Simulation summary

r2SCAN predicts that Gd<sub>4</sub>Hf<sub>3</sub>O<sub>12</sub> in P-1 (for T = 600 K) has a cubic force at classical thermal amplitudes (% of harmonic) of 20, a percent 4-phonon contribution to τ⁻¹ of heat-carrying phonons of 7 and an off-diagonal contribution to lattice thermal conductivity in percent of 19. r2SCAN predicts that BeSe in P4<sub>2</sub>/mnm (for T = 600 K) has a cubic force at classical thermal amplitudes (% of harmonic) of 25, a percent 4-phonon contribution to τ⁻¹ of heat-carrying phonons of 13 and an off-diagonal contribution to lattice thermal conductivity in percent of 1. r2SCAN predicts that CoSbS3 in Pnma (at 300 K) has a cubic force at classical thermal amplitudes (% of harmonic) of 16, a percent 4-phonon contribution to τ⁻¹ of heat-carrying phonons of 11 and an off-diagonal contribution to lattice thermal conductivity in percent of 5. r2SCAN predicts that Cu<sub>2</sub>MgGeSe<sub>4</sub> in I-42m (for T = 300 K) has a cubic force at classical thermal amplitudes (% of harmonic) of 22, a percent 4-phonon contribution to τ⁻¹ of heat-carrying phonons of 16 and an off-diagonal contribution to lattice thermal conductivity in percent of 2. r²SCAN+rVV10 predicts that YBiSe<sub>3</sub> in R3m (for T = 300 K) has a cubic force at classical thermal amplitudes (% of harmonic) of 19, a percent 4-phonon contribution to τ⁻¹ of heat-carrying phonons of 6 and an off-diagonal contribution to lattice thermal conductivity in percent of 2. r2SCAN gives orthorhombic AlScSr₂S₅ in Cmc2₁ (T/K = 300) a cubic force at classical thermal amplitudes (% of harmonic) of 18, a percent 4-phonon contribution to τ⁻¹ of heat-carrying phonons of 9 and an off-diagonal contribution to lattice thermal conductivity in percent of 8. r2SCAN gives Sr<sub>2</sub>LuRuO<sub>6</sub> double perovskite (for T = 300 K) a cubic force at classical thermal amplitudes (% of harmonic) of 15, a percent 4-phonon contribution to τ⁻¹ of heat-carrying phonons of 9 and an off-diagonal contribution to lattice thermal conductivity in percent of 12. r²SCAN+U gives Mn<sub>3</sub>CrO<sub>6</sub> in R-3 (for T = 300 K) a cubic force at classical thermal amplitudes (% of harmonic) of 14, a percent 4-phonon contribution to τ⁻¹ of heat-carrying phonons of 7 and an off-diagonal contribution to lattice thermal conductivity in percent of 9.